At the MACE-MPA-0 (machine-learned potential) level, tetragonal Sr2CuO4 (#139) shows a softest optical mode frequency at q = 0 (negative if unstable) of 111.8 cm⁻¹. At the HSE06+D3(BJ) level, orthorhombic CN2OS2 (#19) (at 1 gigapascals) shows a softest optical mode frequency at q = 0 (negative if unstable) of 50.81 cm⁻¹. According to r²SCAN, trigonal MgCdSSe (#156) has a softest optical mode frequency at q = 0 (negative if unstable) of 27.66 cm⁻¹, a mean clamped-ion dielectric constant of 4.820 and an orientationally averaged refractive index in the long-wavelength limit of 2.195. According to GGA-PBEsol, HgGeCl6 (R-3) has a softest optical mode frequency at q = 0 (negative if unstable) of 41.65 cm⁻¹, a mean clamped-ion dielectric constant of 5.238 and an orientationally averaged refractive index in the long-wavelength limit of 2.289. At the GGA-PBEsol level, MgVRh2 (P4/mmm) shows a softest optical mode frequency at q = 0 (negative if unstable) of 109.1 cm⁻¹. According to r²SCAN, AlB2-type hafnium diboride (#191) (+2% strain along the [1-100] axis, no transverse cell relaxation) has a softest optical mode frequency at q = 0 (negative if unstable) of 427.9 cm⁻¹. At the GGA-PBEsol level, tetragonal CuIn2PSe2 (#119) shows a softest optical mode frequency at q = 0 (negative if unstable) of 48.36 cm⁻¹. According to PET-OMAD-S (machine-learned potential), hexagonal CuTiSn (#186) has a softest optical mode frequency at q = 0 (negative if unstable) of 90.31 cm⁻¹.